Calculated properties

Fd-3m C(110) on F-43m NbFeSb(110)
functional: r2SCAN+rVV10
shortest nearest-neighbor distance across the interface: 2.10 Å

P63/mcm Zr5Al3C(0001) on Fm-3m Li2O(111)
functional: r2SCAN+rVV10
shortest nearest-neighbor distance across the interface: 2.04 Å
interface dipole Δ: 1.88 eV

P63/mmc Ti2GaN(0001) on Pm-3m CsCl(110)
functional: r2SCAN+rVV10
shortest nearest-neighbor distance across the interface: 2.52 Å
interface dipole Δ: 3.39 eV

hexagonal Ni3N(0001) grown on zircon-type NbBO4(110)
functional: r2SCAN+rVV10
shortest nearest-neighbor distance across the interface: 1.88 Å

rhombohedral NiS(11-20) grown on rhombohedral RbErS2(10-14)
functional: r2SCAN+rVV10
shortest nearest-neighbor distance across the interface: 2.23 Å
interface dipole Δ: 1.49 eV

P6/mmm LaCu2(10-11) on R-3m Ba3V2O8(01-12)
functional: r2SCAN+rVV10
shortest nearest-neighbor distance across the interface: 2.21 Å
interface dipole Δ: 1.19 eV

hexagonal Zr(0001) grown on cubic GaP(110)
functional: r2SCAN+rVV10
shortest nearest-neighbor distance across the interface: 2.46 Å
interface dipole Δ: -0.26 eV

D03 Fe3Si(110) grown on spinel Co3O4(110)
functional: r2SCAN+rVV10
shortest nearest-neighbor distance across the interface: 1.92 Å
interface dipole Δ: -0.41 eV

hexagonal Ru(10-10) grown on cubic BaZrO3(100)
functional: r2SCAN+rVV10
shortest nearest-neighbor distance across the interface: 2.15 Å
interface dipole Δ: 1.01 eV

Pm-3m AuZn(100) on P21 HfZrO4(001) [ferroelectric hafnia (100)]
functional: r2SCAN+rVV10
shortest nearest-neighbor distance across the interface: 2.01 Å
interface dipole Δ: 0.39 eV

monoclinic Ni3Sn4(100) grown on cubic GaP(110)
functional: r2SCAN+rVV10
shortest nearest-neighbor distance across the interface: 2.20 Å
interface dipole Δ: -0.77 eV

Fddd TiGe2(111) on I-42d CuAlS2(101)
functional: r2SCAN+rVV10
shortest nearest-neighbor distance across the interface: 2.35 Å
interface dipole Δ: -0.29 eV

trigonal Ta2C(01-11) grown on tetragonal PdSe(110)
functional: r2SCAN+rVV10
shortest nearest-neighbor distance across the interface: 2.09 Å
interface dipole Δ: -0.58 eV

orthorhombic SrRuO3(100) grown on tetragonal SnO2(100)
functional: r2SCAN+rVV10
shortest nearest-neighbor distance across the interface: 1.91 Å
interface dipole Δ: -1.86 eV

413 MAX phase AlTi4N3(0001) grown on orthorhombic Zn2SnO4(011) [spinel (111)], coincidence cell 2
functional: r2SCAN+rVV10
shortest nearest-neighbor distance across the interface: 2.03 Å
interface dipole Δ: -0.393 eV

hexagonal Zr(0001) grown on orthorhombic CaSc2O4(100)
functional: r2SCAN+rVV10
shortest nearest-neighbor distance across the interface: 2.06 Å
interface dipole Δ: 2.80 eV

fcc Ag(100) grown on orthorhombic Sb2S3(100)
functional: r2SCAN+rVV10
shortest nearest-neighbor distance across the interface: 2.43 Å
interface dipole Δ: 0.00 eV

cubic MgAu(110) grown on tetragonal Y2Ge2O7(101)
functional: r2SCAN+rVV10
shortest nearest-neighbor distance across the interface: 1.95 Å
interface dipole Δ: -0.665 eV

cubic V3Sn(100) grown on SiC(100) [F-43m]
functional: r2SCAN+rVV10
shortest nearest-neighbor distance across the interface: 1.96 Å

WC-type MoP(0001) grown on orthorhombic SrBi2Ta2O9(110)
functional: r2SCAN+rVV10
shortest nearest-neighbor distance across the interface: 1.96 Å
interface dipole Δ: -0.33 eV

tetragonal MoO2(100) grown on orthorhombic SrSi6N8(010)
functional: r2SCAN+rVV10
shortest nearest-neighbor distance across the interface: 1.60 Å
interface dipole Δ: 1.94 eV

tetragonal WSi2(101) grown on cubic InAs(110)
functional: r2SCAN+rVV10
shortest nearest-neighbor distance across the interface: 2.33 Å
interface dipole Δ: 1.01 eV

P-3m1 CaCd2P2(0001) on P63/mmc SrIn2P2(0001)
functional: r2SCAN+rVV10
shortest nearest-neighbor distance across the interface: 2.77 Å
interface dipole Δ: -0.816 eV

cubic SrTl(110) grown on tetragonal Bi2O2Se(103)
functional: r2SCAN+rVV10
shortest nearest-neighbor distance across the interface: 2.38 Å